First-principles data

We ran PBEsol+DMFT on AuNi$_2$Pd$_9$ (P4/mmm) and found that its electronic heat capacity coefficient γ is 48.20 mJ/(mol K²). When the (111) surface of AsNi$_2$ (Fm$\bar{3}$m) (6.2 Å thick) is calculated with PBEsol+DMFT, the electronic heat capacity coefficient γ is 4.344 mJ/(mol K²). When the (110) surface of CoIr$_2$Zn (P4mm) (5.7 Å thick) is calculated with PBEsol+DMFT, the electronic heat capacity coefficient γ is 27.708 mJ/(mol K²). We ran PBEsol+DMFT on O$_2$Sn$_2$TiV$_5$ (Amm2) and found that its electronic heat capacity coefficient γ is 23.92 mJ/(mol K²). We ran PBEsol+DMFT on BaCoZnAl (R3m) (+1.5% biaxial strain in the (11-20) plane) and found that its electronic heat capacity coefficient γ is 9.832 mJ/(mol K²). When the (110) surface of Al$_2$CoCu$_2$ (I4mm) (4.2 Å thick) is calculated with PBEsol+DMFT, the electronic heat capacity coefficient γ is 32.825 mJ/(mol K²). We ran PBEsol+DMFT on the (001) surface of Ti2Te (I4/mmm) (13.1 Å film) and found that its electronic heat capacity coefficient γ is 14.052 mJ/(mol K²). When Ir$_3$Ru (Fmmm) is calculated with PBEsol+DMFT, the electronic heat capacity coefficient γ is 9.456 mJ/(mol K²). We ran PBEsol+DMFT on RuTa$_2$Zr (P4mm) and found that its electronic heat capacity coefficient γ is 7.100 mJ/(mol K²). We ran PBEsol+DMFT on Fe$_2$SSe$_2$ (C2) and found that its electronic heat capacity coefficient γ is 6.715 mJ/(mol K²). When TaTi$_2$ (Fd$\bar{3}$m) is calculated with PBEsol+DMFT, the electronic heat capacity coefficient γ is 23.448 mJ/(mol K²). When Hf$_3$N$_6$TaTi$_2$ (C2/m) is calculated with PBEsol+DMFT, the electronic heat capacity coefficient γ is 12.91 mJ/(mol K²). We ran PBEsol+DMFT on C$_4$SiTa$_2$Ti (P3m1) (P3m1-type order, 40% pairs of dissimilar atoms) and found that its electronic heat capacity coefficient γ is 10.456 mJ/(mol K²). When CoGe3La (I4mm) is measured, the Sommerfeld coefficient is 4.4 mJ/(mol K²). When CoGe$_3$La (I4mm) is calculated with PBEsol+DMFT, the electronic heat capacity coefficient γ is 5.135 mJ/(mol K²). When As$_2$BaMoRu (I$\bar{4}$m2) is calculated with PBEsol+DMFT, the electronic heat capacity coefficient γ is 16.725 mJ/(mol K²). When the (110) surface of OScTi (P4/nmm) (4.4 Å thick) is calculated with PBEsol+DMFT, the electronic heat capacity coefficient γ is 4.686 mJ/(mol K²). When PtRu$_4$V$_5$ (P4/mmm) is calculated with PBEsol+DMFT, the electronic heat capacity coefficient γ is 72.08 mJ/(mol K²). We ran PBEsol+DMFT on CoDySi$_3$ (I4mm) and found that its electronic heat capacity coefficient γ is 3.875 mJ/(mol K²). We ran PBEsol+DMFT on Ca$_2$CuO$_3$ (Immm) (at 15 GPa) and found that its electronic heat capacity coefficient γ is 4.464 mJ/(mol K²). We ran PBEsol+DMFT on Co$_3$MgTi$_2$ (P4/mmm) and found that its electronic heat capacity coefficient γ is 21.576 mJ/(mol K²). We ran PBEsol+DMFT on TiInNi2O6 (R3) and found that its electronic heat capacity coefficient γ is 66.37 mJ/(mol K²). When Pd$_3$Se$_5$W (R3) is calculated with PBEsol+DMFT, the electronic heat capacity coefficient γ is 7.632 mJ/(mol K²). When AlHfInTi (P4mm) is calculated with PBEsol+DMFT, the electronic heat capacity coefficient γ is 10.400 mJ/(mol K²). When Ni$_2$RhTi (I4/mmm) (at 4.5 GPa) is calculated with PBEsol+DMFT, the electronic heat capacity coefficient γ is 28.020 mJ/(mol K²).